Task: estimate the r²SCAN result for a (20-1)-oriented surface of monoclinic As3Be2PSn2 in No. 5.
Answer: non-dissociative H2 adsorption energy with the r2SCAN functional -0.06 eV